First-principles data

compound & space group & method & result \\
\hline
Li3PS4 & P-43m & HSE06 & conventional cell volume (8 atoms) 215.3 Å³; volume per atom 26.91 Å³ \\
Nb3VB4 & Cm & PET-MAD-S 1.6 (machine-learned potential) & conventional cell volume (Z = 2) 174.4 Å³; volume per atom 10.90 Å³ \\
Mg2PCl & P-6m2 & PBEsol & conventional cell volume 89.71 Å³; number of formula units Z 1 \\
RbAuF6 & R-3 & PBEsol & conventional cell volume (hexagonal axes) 386.4 Å³; number of formula units Z 3; volume per atom 16.10 Å³ \\
Ni3GeTe2 & P63/mmc & r2SCAN+rVV10 & conventional cell volume (Z = 2) 217.4 Å³; volume per atom 18.12 Å³ \\
TaW3B4 & Pmm2 & PBEsol & conventional cell volume 83.65 Å³; number of atoms in the cell 8 \\
Mg3Ni8Sn & R3m & r2SCAN & conventional cell volume (hexagonal axes, Z = 3) 467.3 Å³ \\
GaVO4 & R-3 & r2SCAN+rVV10 & conventional cell volume (hexagonal axes) 443.9 Å³; number of formula units Z 6 \\
Nd4Au5Zn3 & Pm & r2SCAN & conventional cell volume 264.1 Å³; number of atoms in the cell 12 \\
Mo3Re7 & P3m1 & PBEsol & conventional cell volume (Z = 1) 148.7 Å³ \\
K3LuTa2O8 & P-3m1 & PBEsol & conventional cell volume 238.8 Å³; number of atoms in the cell 14; volume per atom 17.06 Å³ \\
HfWSi4 & C2/m & PET-MAD-S 1.6 (machine-learned potential) & conventional cell volume (12 atoms) 176.7 Å³ \\
antiperovskite Sc3InN & Pm-3m & MACE-MPA-0 (machine-learned potential) & conventional cell volume 89.65 Å³; number of formula units Z 1 \\
Ga2In2As3Sb & P3m1 & HISS & conventional cell volume 213.1 Å³; number of atoms in the cell 8 \\
rhombohedral CsPbF3 & - & PET-MAD-S 1.6 (machine-learned potential) & conventional cell volume (hexagonal axes) 663.2 Å³; number of atoms in the cell 30; volume per atom 22.11 Å³ \\
ZnNiSb2 & P-3m1 & PBEsol & conventional cell volume (4 atoms) 76.92 Å³ \\